Calculated properties

* Cs2SnBr2Cl4 (I4/mmm), I on the Br site (I_Br), 1 in 8: evGW0@r2SCAN calculated HOMO-LUMO gap 4.676 eV
* BaNiO2 (Cmcm), Ir on the Ni site (Ir_Ni), 25% Ir: LDA+U calculated HOMO-LUMO gap 0.000 eV
* AlHfNbO6 (P42nm), N substituting for O (site 1 of 3), 4.17% N: GGA-PBEsol calculated HOMO-LUMO gap 0.800 eV
* CdHg4Se2Te3 (F222), Bi on the Te site (Bi_Te) (next to 4 Hg), 1 in 9: HSE calculated HOMO-LUMO gap 0.000 eV
* zinc-blende GaAs, Sb on the Ga site (Sb_Ga), 12.5% Sb: LAK calculated HOMO-LUMO gap 0.000 eV
* In5GaN6 (R3), O on the N site (O_N) (site 4 of 4), 1 in 12: r²SCAN calculated HOMO-LUMO gap 0.000 eV
* C40 WSi2: r2SCAN+rVV10 calculated HOMO-LUMO gap 0.150 eV
* In4GaBAs6 (P1): SOGGA calculated HOMO-LUMO gap 0.000 eV
* Ag2ZnSnSTe3 (Cm), I on the Te site (I_Te) (site 2 of 2), 1 in 12: HSE calculated HOMO-LUMO gap 0.000 eV
* MgCd2Se3 (P1), Bi on the Se site (Bi_Se) (site 1 of 6), 1 in 12: DD-RSH-CAM calculated HOMO-LUMO gap 0.000 eV, maximum site-projected spin moment 0.363 μB
* In3As2Sb (Pmm2): HSE calculated HOMO-LUMO gap 0.084 eV
* CaPd3Ti4O12 (Im-3), vanadium on the Ti site, 1 in 8: r2SCAN-L calculated HOMO-LUMO gap 0.000 eV
* CBiO3, neutral C monovacancy (V_C) in a sheet, 40-atom cell: HSE calculated HOMO-LUMO gap 0.155 eV, total magnetic moment per cell 4 μB, maximum site-projected spin moment 0.805 μB
* Cu2CdSnSTe3 (Cm), As on the Te site (As_Te) (site 2 of 2), 1 in 12: DFT-LDA (remark: doubtful: a missing or small moment may come from starting with too little spin, or none) calculated HOMO-LUMO gap 0.000 eV
* Cd2Zn5S5Te2 (R3m), As on the S site (As_S) (site 1 of 5), 1 in 15: r2SCAN+D3(BJ)-ATM calculated HOMO-LUMO gap 0.000 eV
* Cu2HgI4 (P-42m): GFN1-xTB (tight binding) calculated HOMO-LUMO gap 2.637 eV
* nevskite (BiSe) (P-3m1), vanadium on the Bi site (site 1 of 3), 1 in 18: HSE06+D3(BJ) (remark: doubtful: the moment doesn't fit the electron count, so bands are partly filled on this k-mesh) calculated HOMO-LUMO gap 0.000 eV, total magnetic moment per cell 2.5 μB, maximum site-projected spin moment 2.558 μB
* β-PbO2 (P42/mnm), Lu substituting for Pb, 12.5% Lu: HSE calculated HOMO-LUMO gap 0.000 eV, total magnetic moment per cell 1 μB, maximum site-projected spin moment 0.240 μB
* SnGe8Si3 (P1): GFN1-xTB (tight binding) calculated HOMO-LUMO gap 0.078 eV
* Cu2HgSnS3Se (Cm): GGA-PBEsol calculated HOMO-LUMO gap 0.000 eV